DFT results

Formula, Space group, Theory, Remark, Result
BaScF5, "C2/c, No. 15", DFT-r2SCAN, -, density 4.83 g/cc
a-Hf0.67Al0.25Zr0.08O0.786N0.726, -, r2SCAN+rVV10, a learned potential made the glass, density 8.275 g/cc; Young's modulus (Y) 164.306 GPa; mean cation coordination number 5.517; mean bond length ⟨d⟩ 2.081 Å; formation energy per atom -2.605 eV per atom
Sc2ZrN2, "Immm, No. 71", DFT-r2SCAN, -, density 4.90 g/cc; decomposition energy (negative if stable) 68 meV per atom; energy of cohesion 6.35 eV per atom; N(EF) 0.51 per eV per atom
EuPtGa, "Pnma, No. 62", DFT-r2SCAN, -, density 11.1 g/cc
Fe66Zr6B16P12 metallic glass, -, DFT-r2SCAN, a learned potential made the glass, density 6.950 g/cc; formation energy per atom -0.151 eV per atom
Zr2CoNi, P21/m, DFT-r2SCAN, -, density 7.62 g/cc
Tc5RuSb, "P2_1/m, No. 11", DFT-r2SCAN, -, density 11.35 g/cc; decomposition energy (negative if stable) 119 meV per atom; energy of cohesion 5.69 eV per atom; N(EF) 1.03 per eV per atom
YAgO2, "P6_3/mmc, No. 194", DFT-r2SCAN, -, density 5.76 g/cc; decomposition energy (negative if stable) -6 meV per atom; energy of cohesion 5.65 eV per atom